Computed values

We ran r2SCAN+rVV10 with HSE06 band edges on nickel monoaluminide (110)/carbon(110) (diamond structure) and found that its Φ_Bn is 4.03 eV.